DFT results

Formula; Symmetry; Case; Theory; Remark; Result; observed
monoclinic Bi2Ir; #12; -; r²SCAN+rVV10; -; "E_above_hull 46 meV atom⁻¹; cohesive energy 4.24 eV atom⁻¹; total density of states (TDOS) at EF 0.43 per eV per atom; band-structure Sommerfeld coefficient γ_band 3.06 mJ/(mol K²); crystallographic density Dx 13.13 g/cm^3; E_form (SOC) 0.057 eV atom⁻¹"; -
NiGe4; P-3m1; -; PET-MAD, harmonic, on a structure that the potential relaxed and DFT didn't; -; "upper-to-lower edge frequency ratio of the lowest phonon band gap (machine-learning potential, 1 if no gap) 1; EZP (ML potential) 31.9 meV atom⁻¹; S_vib (298 K, MLIP) 165.0 J/(mol K)"; -
Ti5Mo3; P4/mmm; -1.5% uniaxial strain along [001]; PBEsol+DMFT; -; Sommerfeld coefficient γ 35.536 mJ/(mol K²); -
orthorhombic ZnRhRuY2; #44; -; DFT-r2SCAN; -; "E_above_hull 12 meV atom⁻¹; cohesive energy 4.87 eV atom⁻¹; total density of states (TDOS) at EF 0.51 per eV per atom; band-structure Sommerfeld coefficient γ_band 6.00 mJ/(mol K²); crystallographic density Dx 7.53 g/cm^3"; -
hexagonal Rh3RuNi3; #176; -; DFT-r2SCAN; -; "E_above_hull 70 meV atom⁻¹; cohesive energy 5.16 eV atom⁻¹; total density of states (TDOS) at EF 1.20 per eV per atom; band-structure Sommerfeld coefficient γ_band 19.81 mJ/(mol K²); crystallographic density Dx 11.12 g/cm^3"; -
tetragonal CrLaBaO4; #107; -; r²SCAN+U; -; "Cv(50 K) 28.0 J/(mol K); Cv(100 K) 69.3 J/(mol K); Cv(200 K) 121.1 J/(mol K); Cv(298 K) 144.2 J/(mol K); Cv(600 K) 165.9 J/(mol K); Cv(1000 K) 171.5 J/(mol K)"; -
VCo3Al2; P4/mmm; +2.4% uniaxial strain along [001]; PBEsol+DMFT; -; Sommerfeld coefficient γ 28.092 mJ/(mol K²); -
orthorhombic NbTi2P; #63; -; PBEsol+DMFT; -; Sommerfeld coefficient γ 7.380 mJ/(mol K²); -
orthorhombic AlScAg2Se4; #31; -; r²SCAN+rVV10; -; "Cv(50 K) 81.6 J/(mol K); Cv(100 K) 133.6 J/(mol K); Cv(200 K) 174.4 J/(mol K); Cv(298 K) 187.2 J/(mol K); Cv(600 K) 196.0 J/(mol K); Cv(1000 K) 198.4 J/(mol K)"; -
monoclinic Ni3WP5; #11; -; PET-MAD, harmonic, on a structure that the potential relaxed and DFT didn't; -; "upper-to-lower edge frequency ratio of the lowest phonon band gap (machine-learning potential, 1 if no gap) 1; EZP (ML potential) 47.8 meV atom⁻¹; S_vib (298 K, MLIP) 213.3 J/(mol K)"; -
cubic Tl3Dy; #221; -; DFT-r2SCAN; 4f levels left out; "E_above_hull 0.0 meV atom⁻¹; total density of states (TDOS) at EF 0.47 per eV per atom; band-structure Sommerfeld coefficient γ_band 4.40 mJ/(mol K²); crystallographic density Dx 12.27 g/cm^3; E_form (SOC) -0.329 eV atom⁻¹"; formation enthalpy -32.6 kcal/mol (AuCu3 type, 298 K, DTA)
monoclinic ordered ZnSiAs0.5P1.5; #5; -; r²SCAN, harmonic, at constant volume; -; r²SCAN-calculated harmonic lattice heat capacity Cv at 298 K 84.8 J/(mol K); -
CaCuVTe3; P21/m; -; r²SCAN+rVV10; -; "E_above_hull 82 meV atom⁻¹; cohesive energy 3.97 eV atom⁻¹; total density of states (TDOS) at EF 0.48 per eV per atom; band-structure Sommerfeld coefficient γ_band 6.78 mJ/(mol K²); crystallographic density Dx 5.92 g/cm^3; E_form (SOC) -0.828 eV atom⁻¹"; -
tetragonal GaPt2CaSi; #129; -; DFT-r2SCAN; -; "E_above_hull 0.0 meV atom⁻¹; cohesive energy 5.20 eV atom⁻¹; total density of states (TDOS) at EF 0.53 per eV per atom; band-structure Sommerfeld coefficient γ_band 6.20 mJ/(mol K²); crystallographic density Dx 9.75 g/cm^3; E_form (SOC) -0.990 eV atom⁻¹"; -
rhombohedral divanadium trioxide (V2O3); -; -; PBEsol+DMFT; -; Sommerfeld coefficient γ 77.70 mJ/(mol K²); -
V4AuZnC2; P-6m2; -; DFT-r2SCAN; -; "E_above_hull 51 meV atom⁻¹; cohesive energy 5.29 eV atom⁻¹; total density of states (TDOS) at EF 0.45 per eV per atom; band-structure Sommerfeld coefficient γ_band 8.56 mJ/(mol K²); crystallographic density Dx 8.42 g/cm^3; E_form (SOC) -0.445 eV atom⁻¹"; -